Simulation summary

Lu3C2 (No. 164) was studied in r2SCAN+SOC, where its unit cell volume (Z = 1) equals 94.34 Å³.
Within DFT (r2SCAN), NaLa2TlSe2S2 (No. 10) is found to have a unit cell volume (8 atoms) of 236.5 Å³ and a volume per atom of 29.56 Å³.
Ti2Mn2Ni2GaAl (P-4m2) was studied in DFT (PBEsol), where its unit cell volume equals 97.80 Å³ and its number of formula units Z equals 1.
Within DFT (PBEsol), cubic SrTaO3 is found to have a unit cell volume (Z = 1) of 64.99 Å³ and a volume per atom of 13.00 Å³.
BaPb3O4 (No. 65) was studied in mBEEF, where its unit cell volume equals 300.4 Å³ and its number of atoms in the cell equals 16.
Within DFT (r2SCAN), Ir2BeSi (No. 225) is found to have a unit cell volume of 189.4 Å³, a number of formula units Z of 4 and a volume per atom of 11.84 Å³.
LaSiTe3 (P-31m) was studied in MACE-MPA-0+D3(BJ) (machine-learned potential), where its unit cell volume equals 343.1 Å³ and its number of formula units Z equals 2.
In2GaP3 (No. 156) was studied in PBE+D3(BJ), where its unit cell volume equals 143.9 Å³, its number of formula units Z equals 1 and its volume per atom equals 23.98 Å³.